Simulation summary

Y4Al2C5 in P2/m
functional: r2SCAN
net magnetic moment: 0.00 μB per formula unit

SrV11As8O35 in P4
functional: r2SCAN+U
remark: the magnetic order is undecided
net magnetic moment: 1.00 μB per formula unit